Simulation summary

Compound & Symmetry & System & Functional & Result \\
\hline
cubic Mo1 Ni5 & F-43m, #216 & - & r2SCAN meta-GGA & formation energy 0.06 eV atom⁻¹ \\
Ti2NbPd & P4/mmm & - & r2SCAN meta-GGA & ε$_{2}$ at 0.5 eV excluding the intraband (Drude) term 113; ε$_{2}$ at 0.75 eV excluding the intraband (Drude) term 66; ε$_{2}$ at 1 eV excluding the intraband (Drude) term 39; ε$_{2}$ at 1.25 eV excluding the intraband (Drude) term 44; ε$_{2}$ at 1.5 eV excluding the intraband (Drude) term 37; ε$_{2}$ at 2 eV excluding the intraband (Drude) term 29 \\
rhombohedral K3 La3 Se8 U1 & R-3m, #166 & - & r2SCAN+rVV10 & highest spin moment in any atom-centred sphere 2.00 Bohr magnetons \\
β-AgVO$_{3}$ & Cm, #8 & O-site C (C$_\text{O}$), 2a site (0.43, 0, 0.85), in equilibrium with the host's decomposition products & r2SCAN with HSE06 band edges & defect formation energy at the valence band maximum (q = +2) 3.33 eV; defect formation energy at the valence band maximum (q = +1) 4.73 eV; defect formation energy at the valence band maximum (q = -1) 8.93 eV; defect formation energy at the valence band maximum (q = -2) 11.29 eV \\
rhombohedral Mn3 O24 P6 Sb2 V1 & R3, #146 & - & r2SCAN+U & V$_{zz}$ at the V nucleus -11.4 ×10²¹ V/m²; V quadrupolar asymmetry parameter η$_{Q}$ 0.00; V NQCC (absolute value) 14.3 MHz; maximum vanadium nuclear quadrupole resonance (NQR) frequency 3.06 MHz \\
tetragonal As4 Cd2 Si1 Sn1 & I-42m, #121 & - & r2SCAN+rVV10 & modulus of rigidity 27.5 GPa; E 72.2 GPa; lateral contraction ratio ν 0.31; calculated density 5.41 g/cc; bulk modulus (K) 63.1 GPa; universal anisotropy index (5G_V/G$_{R}$ + K$_{V}$/K$_{R}$ − 6) 0.72 \\
orthorhombic Mo4 N3 & Imm2, #44 & (011) surface & r2SCAN meta-GGA & specific surface energy 2.29 J/m² \\
β′-MoO$_{3}$ & P2$_{1}$/c, #14 & - & r2SCAN+U & net magnetic moment μ 0.00 μB per atom \\
RbTlAgF3 & P21/m & - & r2SCAN meta-GGA & electron effective mass for density of states calculations 1.7 m₀; effective density of states at the conduction band edge at 300 K 5.4e+19 cm^-3; energy difference between the first and second conduction bands 1.26 eV; effective mass of a hole (m*$_{h}$) 1.5 m₀; valence-band density-of-states effective mass 4.7 m₀; effective valence band density of states (300 K) 2.5e+20 cm^-3 \\
Na2Al2Si3O10·2H2O & Fdd2 & - & r2SCAN meta-GGA & largest longitudinal component of the piezoelectric stress tensor in any direction 0.27 C/m2; maximum longitudinal piezoelectric strain constant 5.0 pC/N; highest piezoelectric d constant for shear deformation 9.5 pC/N; magnitude of d$_{h}$ 0.2 pC/N; largest longitudinal piezoelectric voltage constant 116 mV m/N; largest electromechanical coupling k_t² 2.0 % \\
orthorhombic Mn1 Pd14 Zn1 & Amm2, #38 & - & r2SCAN meta-GGA & Mn–Pd nearest-neighbor distance 2.69 Å; Pd–Zn nearest-neighbor distance 2.69 Å; smallest palladium–palladium separation d$_{min}$ 2.73 Å \\
monoclinic Au2 Ba3 Bi4 & C2/m, #12 & - & r2SCAN+rVV10 & N(E$_{F}$) including spin-orbit coupling 0.34 per eV per atom \\